First-principles data

Q: What does r²SCAN give for K3NaP2O7 (C2221, orthorhombic)?
A: The energy above hull is 0.0 meV/atom, the cohesive energy is 4.77 eV/atom and the density is 2.58 g/cm³.

Q: What does r²SCAN+U give for UPuO4 (R-3m)?
A: The energy above hull is 6 meV/atom and the density is 11.22 g/cm³.

Task: estimate the r²SCAN+rVV10 result for C10H8Br2N2Zn (P-1).
Answer: energy above hull 195 meV/atom, cohesive energy 4.93 eV/atom and density 2.29 g/cm³

Q: What does r²SCAN+rVV10 give for C14H14O3P2S (P-1)?
A: The energy above hull is 138 meV/atom, the cohesive energy is 4.97 eV/atom and the density is 1.55 g/cm³.

Q: What does r²SCAN give for the sodium terbium scandium selenide Na2TbScSe4 (P2/m, monoclinic) (remark: 4f levels left out)?
A: The energy above hull is 12 meV/atom and the density is 4.82 g/cm³.

Q: What does r²SCAN give for BaCuCmO2(BO3) (P4bm, tetragonal)?
A: The energy above hull is 0.0 meV/atom, the cohesive energy is 6.01 eV/atom, the density is 7.89 g/cm³, the net moment is 0.00 μB per formula unit and the formation energy with spin-orbit coupling is -2.654 eV/atom.

Q: What does r²SCAN give for the calcium lanthanum ruthenium oxide Ca2LaRuO6 (Pc, monoclinic)?
A: The energy above hull is 0.0 meV/atom, the cohesive energy is 5.86 eV/atom and the density is 5.22 g/cm³.

Measurements on MnO2 (P42/mnm) find a density of 5 g/cm³ (pyrolusite).
Q: What does r²SCAN+U give for beta-manganese dioxide?
A: The energy above hull is 0.0 meV/atom and the density is 5.21 g/cm³.

Q: What does r²SCAN+rVV10 give for chromium hexafluoride (CrF6) (R-3, rhombohedral)?
A: The energy above hull is 0.0 meV/atom, the cohesive energy is 3.47 eV/atom and the density is 3.27 g/cm³.

Q: What does r²SCAN+U give for TlFe(PO4)2 (I-4m2)?
A: The energy above hull is 92 meV/atom, the density is 5.70 g/cm³ and the formation energy with spin-orbit coupling is -1.928 eV/atom.

Task: estimate the r²SCAN+U+rVV10 result for TiCl2F (Immm, orthorhombic).
Answer: energy above hull 0.0 meV/atom and density 2.82 g/cm³

Q: What does r²SCAN give for the lanthanum thorium oxide La2Th5O13 (R3m, rhombohedral)?
A: The energy above hull is 33 meV/atom, the cohesive energy is 7.76 eV/atom, the density is 8.76 g/cm³ and the formation energy with spin-orbit coupling is -4.032 eV/atom.

Task: estimate the r²SCAN result for ordered K1.5Na0.5TcO4 (C2/m, monoclinic).
Answer: energy above hull 12 meV/atom, cohesive energy 4.61 eV/atom and density 3.30 g/cm³

Q: What does r²SCAN+rVV10 give for the cesium promethium oxide Cs5PmO4 (Pmmn, orthorhombic) (remark: 4f levels left out)?
A: The energy above hull is 42 meV/atom and the density is 5.04 g/cm³.

Task: estimate the r²SCAN result for the silver indium hafnium sulfide AgInHfS3 (Cmcm, orthorhombic).
Answer: energy above hull 71 meV/atom, cohesive energy 4.48 eV/atom, density 5.91 g/cm³ and formation energy with spin-orbit coupling -1.064 eV/atom

Task: estimate the r²SCAN+rVV10 result for C7H5FeNO5 (P21/c, monoclinic).
Answer: energy above hull 179 meV/atom, cohesive energy 5.33 eV/atom and density 2.19 g/cm³

Task: estimate the r²SCAN result for the titanium cobalt iridium arsenide Ti2CoIrAs2 (Pm, monoclinic).
Answer: energy above hull 27 meV/atom, cohesive energy 5.38 eV/atom, density 8.70 g/cm³ and formation energy with spin-orbit coupling -0.881 eV/atom

Q: What does r²SCAN give for Na3PbF6 (R3)?
A: The energy above hull is 64 meV/atom, the cohesive energy is 3.79 eV/atom, the density is 4.43 g/cm³ and the formation energy with spin-orbit coupling is -2.627 eV/atom.

Q: What does r²SCAN give for the dysprosium zinc phosphide DyZn3P3 (P63/mmc, hexagonal) (remark: 4f levels left out)?
A: The energy above hull is 0.0 meV/atom and the density is 5.56 g/cm³.

Q: What does r²SCAN+rVV10 give for the potassium manganese hafnium telluride K2MnHf2Te6 (C2/m, monoclinic)?
A: The energy above hull is 21 meV/atom, the cohesive energy is 4.07 eV/atom, the density is 5.65 g/cm³ and the formation energy with spin-orbit coupling is -0.998 eV/atom.

Q: What does r²SCAN+U give for Sr2SmCu2TaO8 (P4/mmm, tetragonal) (remark: 4f levels left out)?
A: The energy above hull is 19 meV/atom, the density is 7.11 g/cm³, the net moment without 4f moments is 0.00 μB per formula unit and the formation energy with spin-orbit coupling is -2.713 eV/atom.

Task: estimate the r²SCAN result for Ho2(CO3)3 (I213, cubic) (remark: 4f levels left out).
Answer: energy above hull 0.0 meV/atom and density 4.55 g/cm³

Q: What does r²SCAN give for CaSn3(P2O7)2 (P21/c, monoclinic)?
A: The energy above hull is 67 meV/atom, the cohesive energy is 5.19 eV/atom, the density is 3.96 g/cm³ and the formation energy with spin-orbit coupling is -2.226 eV/atom.

Task: estimate the r²SCAN+U+rVV10 result for KMnCrCl5 (C2/c).
Answer: energy above hull 50 meV/atom and density 2.60 g/cm³

Q: What does r²SCAN+U give for Ba2CuMgCr2F14 (C2/c, monoclinic)?
A: The energy above hull is 23 meV/atom and the density is 4.70 g/cm³.

Q: What does r²SCAN+rVV10 give for C3H6KNO5 (P21/c)?
A: The energy above hull is 193 meV/atom, the cohesive energy is 4.45 eV/atom and the density is 1.88 g/cm³.

Q: What does r²SCAN+rVV10 give for PtGeSeS2 (C2/m)?
A: The energy above hull is 78 meV/atom, the cohesive energy is 4.21 eV/atom, the density is 6.04 g/cm³ and the formation energy with spin-orbit coupling is -0.387 eV/atom.

Q: What does r²SCAN give for the indium titanium selenide InTi4Se8 (F-43m, cubic)?
A: The energy above hull is 6 meV/atom, the cohesive energy is 4.41 eV/atom and the density is 5.13 g/cm³.

Task: estimate the r²SCAN result for the rubidium thorium oxide Rb4ThO4 (C2/m, monoclinic).
Answer: energy above hull 15 meV/atom, cohesive energy 4.42 eV/atom, density 5.12 g/cm³ and formation energy with spin-orbit coupling -2.170 eV/atom

Task: estimate the r²SCAN+rVV10 result for C18H20N2NiO4 (P-1, triclinic).
Answer: energy above hull 210 meV/atom, cohesive energy 4.88 eV/atom and density 1.69 g/cm³

As measured, K2HfF6 (C2/c) has a density of 4.76 g/cm³.
Q: What does r²SCAN give for K2HfF6 (Fm-3m)?
A: The energy above hull is 92 meV/atom, the cohesive energy is 5.10 eV/atom, the density is 4.00 g/cm³ and the formation energy with spin-orbit coupling is -3.619 eV/atom.

Task: estimate the r²SCAN+rVV10 result for the cesium potassium tungsten sulfide CsKWS4 (P21/m, monoclinic).
Answer: energy above hull 0.0 meV/atom, cohesive energy 4.38 eV/atom, density 3.79 g/cm³ and formation energy with spin-orbit coupling -1.172 eV/atom